First-principles data

1. Ag₃InP₂O₈ (space group C2/m), +1.5% biaxial strain in the (001) plane: DFT (LDA) electron band mass 0.42 mₑ
2. Mg₂ZnSeS₂ (space group Cmc2₁), Se-on-S antisite defect (Se_S), in the growth that favours it most: r2SCAN with HSE06 band edges defect formation energy with EF halfway between the VBM and CBM -0.04 eV
3. Fe₃Pd₅ (space group Cmmm), spins alternating (100) planes: DFT-PBEsol magnetization M 0.00 μB/atom
4. CsRbTlAsTe₃ (100) (space group P2₁3): r2SCAN+rVV10 surface ionization potential 4.26 eV
5. BaLa₂MgCo (space group P4/mmm): DFT-r2SCAN elastic constant C11 63.2 GPa, elastic constant C12 30.6 GPa, elastic constant C13 14.4 GPa, elastic constant C33 57.2 GPa, elastic constant C44 17.0 GPa, elastic constant C66 18.9 GPa
6. Pd₃Au₂Zn₄ (space group C2/m): DFT-r2SCAN (remark: metallic, and in good metals electrons carry most of the heat) bulk modulus divided by modulus of rigidity 3.81, P-wave velocity VP 4.08 km/s, transverse sound velocity 1.80 km/s, average sound speed v_avg 2.03 km/s, Debye temperature θD 246 K, minimum lattice thermal conductivity κ_min 0.71 W/m-K
7. KTe (space group Pbam), -1.6% biaxial strain in the (001) plane: DFT-PBEsol (remark: without LO-TO splitting) highest Γ-point phonon frequency 147 cm^-1
8. La3BiS2 (space group P-3m1): r2SCAN+rVV10 bulk modulus 73 GPa
9. Cd₂ZnTe₃ (space group Cc), F-on-Te substitution (F_Te), site 4a at 0.14 0.08 0.38: DFT-HSE06 transition level (+/-) above Ev 1.23 eV, transition level (+/-) below Ec 0.53 eV
10. cubic TiN(100) covered by rhombohedral Ti₈C₅(011̄2): r2SCAN+rVV10 minimum interfacial distance 2.06 Å
11. orthorhombic BiTaO₄, Ta(4f7/2) photoemission peak: DFT-HSE06 VBM-referenced binding energy (BE) 22.73 eV
12. Tutton's salt Cs₂Mg(SO₄)₂·6H₂O: DFT-r2SCAN elastic constant C11 40.2 GPa, elastic constant C12 18.7 GPa, elastic constant C13 23.0 GPa, elastic constant C22 44.2 GPa, elastic constant C23 14.9 GPa, elastic constant C33 41.9 GPa
13. Mg₃ZnSi₄O₁₂ (space group C2): r2SCAN+D3(BJ)-ATM calculated energy band gap 4.83 eV
14. GdNi₂P₂ (space group I4/mmm): DFT-r2SCAN lightness in the CIE L*a*b* color space 74, a* -1, b* value 5, C* (CIELAB color) 5
15. LaVO₄ (space group P2₁/c), at 600 K: DFT-r2SCAN lattice contribution to the thermal conductivity parallel to a 1.6 W/m-K, b-axis lattice thermal conductivity 1.4 W/m-K, κL along c 1.5 W/m-K
16. cubic InAs(110) covered by tetragonal NbAs(101): r2SCAN+rVV10 minimum interfacial distance 2.62 Å, interface dipole potential -0.0392 eV